DFT results

r2SCAN+U run on CoSO4 (Pnma) (remark: without LO-TO splitting) finished: ω_max(Γ) = 1215 cm-1
DFT (r2SCAN) run on KTlRe2O8 (Pmn21, #31) (remark: without LO-TO splitting) finished: ω_max(Γ) = 1000 cm-1
DFT-PBEsol run on ordered In0.4Al0.6As0.6Sb0.4 (R3m, #160) (remark: without LO-TO splitting) finished: ω_max(Γ) = 339 cm-1
SevenNet-0 (machine-learned potential) run on Ti3Se (Cmcm) (remark: doubtful: it relaxed to a cell whose proportions differ from the given one's by over 8%; without LO-TO splitting) finished: ω_max(Γ) = 225 cm-1
DFT-PBEsol run on As5P, atomically thin sheet, +0.75% in-plane biaxial strain (remark: without LO-TO splitting) finished: ω_max(Γ) = 363 cm-1
PET-OMAD-S (machine-learned potential) run on MoRu5 (P-62m) (remark: without LO-TO splitting) finished: ω_max(Γ) = 245 cm-1
DFT (r2SCAN) run on GdBiO3 (R-3, #148) (remark: without LO-TO splitting) finished: ω_max(Γ) = 567 cm-1
DFT (r2SCAN) run on molybdenum mononitride (P63/mmc, #194), +2.4% biaxial (11-20) strain at constant perpendicular cell length (remark: without LO-TO splitting) finished: ω_max(Γ) = 541 cm-1
DFT (r2SCAN) run on MnFeAu4Ga2 (P4/mmm, #123) (remark: without LO-TO splitting) finished: ω_max(Γ) = 187 cm-1
DFT (LDA) run on HgSnSe (P3m1, #156) (remark: without LO-TO splitting) finished: ω_max(Γ) = 139 cm-1
MACE-MPA-0 (machine-learned potential) run on Ca5Au2O8 (I4/mmm, #139) (remark: without LO-TO splitting) finished: ω_max(Γ) = 595 cm-1
DFT-PBEsol run on InGaAl2P2Sb2 (P2) (remark: without LO-TO splitting) finished: ω_max(Γ) = 377 cm-1